Computed values

Task: estimate the PET-OMat-S (machine-learned potential) result for fluorite-type SrCl2 (Fm-3m).
Answer: volume of the unit cell (Z = 4) 349.7 Å³ and volume per atom 29.15 Å³

Task: estimate the r2SCAN+rVV10 result for trigonal Bi4 Ca1 Mg5 (P-3m1).
Answer: volume of the unit cell (10 atoms) 286.4 Å³

Task: estimate the DFT (r2SCAN) result for KTi2F7 (I4/mmm).
Answer: volume of the unit cell (Z = 2) 253.8 Å³

Task: estimate the DFT (r2SCAN) result for cubic Bi1 O3 Rb1 (Pn-3).
Answer: volume of the unit cell 1057 Å³ and number of formula units Z 12

Q: What does EAM (force field) give for trigonal Al3 Cu2 Ni1 (P-3m1)?
A: The volume of the unit cell (6 atoms) is 82.72 Å³.

Q: What does DFT (r2SCAN) give for Re5Os3Pd4 (R3m)?
A: The volume of the unit cell (hexagonal axes, 36 atoms) is 523.8 Å³ and the volume per atom is 14.55 Å³.

Q: What does PET-OMat-S (machine-learned potential) give for monoclinic Co3 Ir1 Rh2 (Cm)?
A: The volume of the unit cell (Z = 2) is 152.4 Å³.

Q: What does DFT (r2SCAN) give for monoclinic Ca1 O4 Rb2 Th1 (P2/m)?
A: The volume of the unit cell is 147.5 Å³ and the number of atoms in the cell is 8.

Task: estimate the r2SCAN+rVV10 result for triclinic CmWO3N (P1).
Answer: volume of the unit cell (12 atoms) 158.2 Å³ and volume per atom 13.18 Å³

Q: What does MACE-MPA-0 (machine-learned potential) give for tetragonal La4 O1 Sn2 (I4/mmm)?
A: The volume of the unit cell (14 atoms) is 416.1 Å³.

Q: What does DFT (r2SCAN) give for CoPtGeSi3 (R3m)?
A: The volume of the unit cell (hexagonal axes, 18 atoms) is 263.9 Å³ and the volume per atom is 14.66 Å³.

Task: estimate the r2SCAN+U result for monoclinic F8 Li2 Ni3 (C2/m).
Answer: volume of the unit cell (Z = 2) 289.4 Å³